First-principles data

Crystal & Functional & Remark & Threshold shift [V] & Added thickness [Å] & Energy per cation from its crystalline oxide [eV] \\
\hline
amorphous SiO2/largely crystalline HfO2 with an oxide layer of 75% Y and 25% Sc & r²SCAN & a learned potential made the glass & -0.371 & 2.417 & 0.015 \\
amorphous-SiO$_2$/mostly crystalline HfO$_2$ interface with an oxide layer of Ce and Te in a 50:50 ratio & r²SCAN & a learned potential made the glass & -0.607 & 3.345 & 0.174 \\
amorphous-SiO$_2$/mostly crystalline HfO$_2$ interface with an oxide layer of Be and Ga in a 75:25 ratio & r²SCAN & a learned potential made the glass & 0.144 & 1.366 & 0.456 \\